First-principles data

Ruddlesden–Popper Sr$_{4}$Ti$_{3}$O$_{10}$ | r2SCAN | cell volume 429.1 Å³ | number of formula units Z 2
W$_{4}$Ti$_{3}$ (space group R3m, rhombohedral) | PBEsol | cell volume (hexagonal axes) 328.8 Å³ | number of atoms in the cell 21
Hf2TiS3Se3 (space group P3m1) | rVV10 | cell volume (Z = 1) 209.0 Å³
LaLuO3 (space group P3m1) | LDA | cell volume (5 atoms) 68.61 Å³ | volume per atom 13.72 Å³
C4O2Se4 (space group P21/c) | rVV10 | cell volume (20 atoms) 376.6 Å³ | volume per atom 18.83 Å³
Ti$_{3}$GaO (space group Cmcm, orthorhombic) | PBEsol | cell volume 263.4 Å³ | number of formula units Z 4
TaNbRu2Co2 (space group Imm2) | r2SCAN | cell volume 166.9 Å³ | number of atoms in the cell 12
La$_{2}$PSb (space group R-3m, rhombohedral) | GAM | cell volume (hexagonal axes) 386.1 Å³ | number of formula units Z 3 | volume per atom 32.17 Å³
PdAu$_{7}$ (space group Fm-3m, cubic) | LDA | cell volume 526.3 Å³ | number of atoms in the cell 32
TiRh (space group P4/mmm) | PBE | cell volume 29.99 Å³ | number of formula units Z 1
TiMnO$_{4}$ (space group Cmmm, orthorhombic) | PBE | cell volume (Z = 2) 120.8 Å³
CuCd$_{2}$AlTe$_{4}$ (space group I-42m, tetragonal) | PET-MAD-S 1.6 (machine-learned potential) | cell volume (16 atoms) 497.1 Å³ | volume per atom 31.07 Å³
LaAlS$_{2}$ (space group Pm, monoclinic) | r2SCAN | cell volume 89.68 Å³ | number of formula units Z 1 | volume per atom 22.42 Å³
Ti$_{6}$CoRu$_{7}$Al$_{2}$ (space group C2, monoclinic) | PET-OMat-S (machine-learned potential) | cell volume (Z = 2) 453.5 Å³
Cs$_{5}$F$_{4}$I (space group C2/m, monoclinic) | r2SCAN+D4 | cell volume (Z = 2) 670.4 Å³
Sr$_{2}$Pd$_{4}$AlSn$_{3}$ (space group P-4m2, tetragonal) | r2SCAN | cell volume 224.6 Å³ | number of formula units Z 1 | volume per atom 22.46 Å³
V$_{4}$SiGe$_{3}$ (space group R3, rhombohedral) | HSE06 | cell volume (hexagonal axes, 24 atoms) 328.6 Å³
Al3NPSb (space group P3m1) | revPBE+D3(BJ) | cell volume 110.0 Å³ | number of formula units Z 1 | volume per atom 18.34 Å³
TiFeO3 (space group R3c) | PBE | cell volume (hexagonal axes) 313.1 Å³ | number of atoms in the cell 30
MgBeSnPbP$_{4}$ (space group I-4, tetragonal) | SevenNet-0 (machine-learned potential) | cell volume 378.1 Å³ | number of atoms in the cell 16 | volume per atom 23.63 Å³
InPO$_{2}$S$_{2}$ (space group P1, triclinic) | WC | cell volume 121.1 Å³ | number of atoms in the cell 6
AgGaSeTe (space group P4/mmm, tetragonal) | PBE+D4 | cell volume 88.62 Å³ | number of formula units Z 1
beta-cristobalite silicon dioxide (space group I-42d, tetragonal) | PET-OMAD-S (machine-learned potential) | cell volume 183.3 Å³ | number of atoms in the cell 12 | volume per atom 15.27 Å³
NbV$_{4}$Ir (space group F-43m, cubic) | PET-OMat-S (machine-learned potential) | cell volume 344.4 Å³ | number of atoms in the cell 24
Hf$_{12}$PN$_{15}$ (space group R3, rhombohedral) | r2SCANh | cell volume (hexagonal axes) 950.0 Å³ | number of atoms in the cell 84 | volume per atom 11.31 Å³
UBe (space group Cmcm) | r2SCAN | cell volume 122.6 Å³ | number of atoms in the cell 8
Hf$_{2}$O (space group Pnnm, orthorhombic) | HSE12s | cell volume (6 atoms) 91.65 Å³
Ge3N4 (space group I-43d) | PBE+D3(BJ) | cell volume (Z = 4) 326.0 Å³
Mn2Rh2S5 (space group Pca21) | r2SCAN+U | cell volume 1306 Å³ | number of atoms in the cell 72
ZrMnIr$_{2}$ (space group Pmmm, orthorhombic) | r2SCAN | cell volume 63.88 Å³ | number of atoms in the cell 4
ZrZnGa$_{2}$ (space group P4/mmm, tetragonal) | PBEsol | cell volume 64.76 Å³ | number of formula units Z 1
Pb$_{2}$OTe (space group P-4m2, tetragonal) | rev-vdW-DF2 | cell volume (Z = 1) 105.5 Å³ | volume per atom 26.36 Å³